compound	symmetry	functional	result
BiNaO2	Cc	r2SCAN+rVV10	unit cell volume 242.4 Å³; number of formula units Z 4
In4AgCa	Cmcm	DFT-PBEsol	cell volume (24 atoms) 578.6 Å³
InNi7As2	I4/mmm	DFT-r2SCAN	cell volume V 259.0 Å³; number of formula units Z 2
In2BAs3	P3m1	PET-MAD-S 1.6 (machine-learned potential)	unit cell volume (6 atoms) 140.0 Å³; volume per atom 23.33 Å³
vacancy-ordered double perovskite HfCs2I6	-	DFT-HSE06	volume of the conventional unit cell 1694 Å³; number of formula units Z 4
RuPtNi2Al2	P4mm	r2SCAN+rVV10	unit cell volume 75.10 Å³; number of formula units Z 1; volume per atom 12.52 Å³
HfMoN2	P-6m2	SCAN	volume of the unit cell 42.51 Å³; number of atoms in the cell 4
hexagonal Cu3As	P6_3cm	DFT-r2SCAN	unit cell volume (Z = 6) 319.9 Å³
Pb2ZrO2Se2	I4/mmm	DFT-PBEsol	cell volume (14 atoms) 279.2 Å³
La3FeO5	Pm	r2SCAN+U	volume of the conventional unit cell 317.0 Å³; number of formula units Z 2
MoSi2-type AlAu2	I4/mmm	DFT-PBEsol	cell volume V 96.85 Å³; number of formula units Z 2; volume per atom 16.14 Å³
Ni2CsO3	C2/m	PBE+U	cell volume V (24 atoms) 424.1 Å³
Hf3AsPS3	P-6	PET-OMAD-S (machine-learned potential)	unit cell volume (Z = 1) 154.1 Å³
ScHf2N	P2/m	DFT-r2SCAN	cell volume V (Z = 4) 273.8 Å³
AuBa2N	Pbcm	r2SCAN+rVV10	conventional cell volume 411.0 Å³; number of atoms in the cell 16; volume per atom 25.69 Å³
Ge3S2Se2Te2	P3m1	vdW-DF3-opt1	cell volume 204.4 Å³; number of formula units Z 1